First-principles data

Q: What does the study of a defect (r2SCAN+rVV10, against HSE06's band edges, with one trapped carrier's self-interaction removed) give for Pb incorporated on the Bi sublattice in Bi₅Y₃O₈I₈ (Cmm2)?
A: The E_form (mid-gap Fermi level, growth conditions favoring the defect) is 0.59 eV.

Q: What does r2SCAN+rVV10 give for AgGeTeSe (P4mm)?
A: The partial DOS of Ag 4d states at EF per eV and Ag atom is 0.19, the partial DOS of Ge 4s states at EF per eV and Ge atom is 0.099, the partial DOS of Ge 4p states at EF per eV and Ge atom is 0.22, the partial DOS of Te 5s states at EF per eV and Te atom is 0.020, the partial DOS of Te 5p states at EF per eV and Te atom is 0.32 and the partial DOS of Se 4p states at EF per eV and Se atom is 0.52.

Task: estimate the r2SCAN+U on a learned potential's paths result for O diffusion via vacancies in WAlO₄ (C2/m) (ion charge: -2, path: the easiest).
Answer: migration energy barrier 1.26 eV

Q: What does DFT-r2SCAN give for Rb₃TeO₃F₃ (R3)?
A: The average Bader charge of Rb is 0.90 e, the average Bader charge of Te is 3.43 e, the average Bader charge of O is -1.27 e and the average Bader charge of F is -0.77 e.

Q: What does DFT-HSE06 give for a Be–C defect pair (Be(B)–C(B)) in cubic BN?
A: The trap level Et − Ev (0/2−) is 5.66 eV and the trap depth Ec − Et (0/2−) is 0.14 eV.

Task: estimate the DFT-r2SCAN result for ordered MnAs₀.₅P₀.₅ (Pmma).
Answer: As atomic magnetic moment μ(As) -0.15 μB and P atomic magnetic moment μ(P) -0.17 μB

Q: What does DFT-r2SCAN give for SnRu₅Zr₄ (P4/mmm)?
A: The absorptive part of the interband relative permittivity at 3 eV is 22 and the absorptive part of the interband relative permittivity at 5 eV is 15.

Q: What does r2SCAN+rVV10 give for C₉H₁₆B₉NO (P-1)?
A: The CBM effective mass is 15.00 m₀.

Task: estimate the DFT-r2SCAN result for Mg₂Te₂O₇ (Cm).
Answer: mean on-site force constant Φii of Mg 168 N/m, mean on-site force constant Φii of Te 630 N/m and mean on-site force constant Φii of O 240 N/m

Task: estimate the r2SCAN shifted to the HSE06 gap result for Pu₃NiRb₂O₁₂ (R-3m).
Answer: ordinary refractive index at 589 nm 2.63 and refractive index for 589 nm light polarised parallel to the c-axis 2.43

Q: What does DFT-r2SCAN give for Zr₃MgC (Cmcm)?
A: The reflectance (λ = 450 nm) is 41 %, the reflectance (λ = 550 nm) is 40 %, the reflectance (λ = 633 nm) is 51 % and the reflectance (λ = 650 nm) is 53 %.

Q: What does r2SCAN with HSE06 band edges give for N incorporated on the O sublattice in Ba₃As₂O₈ (R-3m) (18h site at (0.16, 0.84, 0.57), under the most favorable growth conditions for the defect)?
A: The energy of formation for net charge +1 with the electron chemical potential at the VBM is 1.67 eV, the energy of formation for net charge 0 with the electron chemical potential at the VBM is 3.06 eV and the energy of formation for net charge -1 with the electron chemical potential at the VBM is 5.88 eV.

Task: estimate the r2SCAN+U result for Cr₂Ga₄O₉ (P-3c1) (absolute temperature 600 K).
Answer: a-axis lattice thermal conductivity of a single 100 nm grain 4.6 W m-1 K-1, lattice thermal conductivity κL of an individual 100 nm crystallite along the b axis 4.6 W m-1 K-1 and lattice thermal conductivity κL of an individual 100 nm crystallite along the c axis 4.3 W m-1 K-1

Task: estimate the DFT-r2SCAN result for SrMgSn2Se4 (Cmmm) (+1.5% biaxial strain in the (100) plane).
Answer: calculated band gap 0.00 eV

Q: What does DFT-r2SCAN give for AlRu₃Ge₂ (Cmmm)?
A: The 4p orbital population per Ge atom (occupied states) is 2.5 and the centre of gravity of the occupied Ge 4p states with respect to the Fermi energy is -4.68 eV.

Task: estimate the r2SCAN+rVV10 result for HfB₁₂ (110) deposited on Y₂Ti₂O₇ (110).
Answer: shortest interatomic distance across the interface 1.44 angstrom and interface dipole 0.834 eV

Q: What does r2SCAN+rVV10 give for SrPa2Se5 (I4/mcm)?
A: The dNN(Pa–Se) is 2.84 angstrom and the dNN(Sr–Se) is 3.33 angstrom.

Task: estimate the r2SCAN+U result for Cr₄La₃SrO₁₂ (Cm).
Answer: highest spin moment in any atom-centred sphere 2.21 μB

Q: What does DFT-r2SCAN give for AgBS₂ (R3c)?
A: The calculated nonpolar reference bandgap is 1.75 eV.

Q: What does DFT-r2SCAN give for ZrRuRh2B (P4/mmm) (remark: metallic, and in good metals electrons carry most of the heat)?
A: The κel at 300 K from the Wiedemann–Franz relation is 20 W m-1 K-1, the K/μ is 2.03, the vl is 6.39 km s⁻¹, the transverse wave speed cT is 3.49 km s⁻¹, the Debye-averaged speed of sound is 3.89 km s⁻¹, the TD is 482 K and the minimum phonon thermal conductivity is 1.3 W m-1 K-1.

Q: What does LAK give for Pt₂Nb₃V₃ (R32) (remark: doubtful: the average over energy may be far from the value at the Fermi level itself, and can even change the other way)?
A: The density of states N(E) averaged over approximately EF ± 0.2 eV is 1.326 states/eV per atom.

Task: estimate the r2SCAN with HSE06 band edges result for a S antisite on the Al site in Al₄CaS₇ (Pmn2₁) (4b site (0.12, 0.65, 0.22), under growth conditions most favorable to the defect) (remark: further charges may be stable).
Answer: energy of formation for net charge +1 with the electron chemical potential at the VBM 0.46 eV, energy of formation for net charge 0 with the electron chemical potential at the VBM 2.02 eV, energy of formation for net charge -1 with the electron chemical potential at the VBM 3.73 eV, energy of formation for net charge -2 with the electron chemical potential at the VBM 6.95 eV and energy of formation for net charge -3 with the electron chemical potential at the VBM 10.00 eV

Q: What does DFT-r2SCAN give for IrHfSc₂ (Cmcm)?
A: The DOS at the Fermi level is 0.79 per eV per atom.

Task: estimate the r2SCAN+rVV10 result for Hf₂S (0001) deposited on GeSb₂Te₄ (0001).
Answer: shortest interatomic distance across the interface 2.75 angstrom and interface dipole 0.296 eV